HfIr (P4/mmm, tetragonal) by HSE12s (remark: without LO-TO splitting) -> ω_max(Γ) 137 1/cm
Sc2Rh3Al (P4/mmm, tetragonal) by DFT (r2SCAN) -> mean Bader basin volume V_Bader of Sc 9.8 Å^3, mean Bader basin volume V_Bader of Rh 22.1 Å^3, mean Bader basin volume V_Bader of Al 6.5 Å^3
KHg2MnCl8 (P-1) by r2SCAN+U+rVV10 -> average electron effective mass 10.00 m_0
zinc-blende BeSe (F-43m) by revTPSS -> V/N 17.2 Å^3/atom
SrMgInSn2 (I-4m2) by DFT (r2SCAN) -> Sr 4d partial density of states at the Fermi level per eV per Sr atom 0.23, In 5s partial density of states at the Fermi level per eV per In atom 0.073, In 5p partial density of states at the Fermi level per eV per In atom 0.21, Sn 5s partial density of states at the Fermi level per eV per Sn atom 0.057, Sn 5p partial density of states at the Fermi level per eV per Sn atom 0.43
In4Se3S, Sb_Se (site 3 of 3) in a sheet, 1 out of 12 by DFT-PBEsol -> substitution energy E_sub 2.20 eV
Mn3Ni2 (P4/mmm, tetragonal) by DFT (r2SCAN) -> V/N 12.9 Å^3/atom
CaHfTi2O7 (P-1, triclinic), F_O, Wyckoff 2i, x = 0.04, y = 0.88, z = 0.42, growth conditions giving the defect its lowest formation energy by r2SCAN with HSE06 band edges (remark: further charges may be stable) -> E_form (E_F at midgap) -1.36 eV